1. theta-Al2O3 (space group #12), nitrogen–vacancy defect pair (NO–VAl): DFT-HSE06 (remark: N_O–v_Al(-4) may not be converged; N_O–v_Al can rearrange into a lower defect; shallow levels aren't counted) minimum stable charge -4 e
2. MgO, nitrogen–hydrogen defect pair (N_O–H_i): DFT-HSE06 (remark: shallow levels aren't counted) minimum stable charge -2 e
3. HfZrO4 (space group #7), strontium–tungsten defect pair (SrHf–WHf), alloy in an ordered configuration: DFT-HSE06 (remark: some electrons of Sr_Hf–W_Hf(-6) may be the host's own; Sr_Hf–W_Hf(-6) may not be converged; shallow levels aren't counted) minimum stable charge -6 e